Calculations on hole carriers in monoclinic CuSrSbOSe2 (space group P21/m, No. 11) with r2SCAN + spin-orbit coupling (remark: The undoped crystal's own electrons and holes change the coefficient by 10 μV/K or more up to 10¹⁸ per cm³ at 900 K, and the second set's often at heavier doping and lower temperature too. Those values hang on the gap, and on giving electrons and holes the same relaxation time. r2SCAN usually makes a gap too narrow. HSE06 gives these bands a gap of 1.78 eV) yield a thermopower at 900 K for a doping level of 1e+18 cm⁻³ of 451 uV/K, a thermopower at 900 K for a doping level of 1e+19 cm⁻³ of 596 uV/K and a thermopower at 900 K for a doping level of 1e+20 cm⁻³ of 403 uV/K.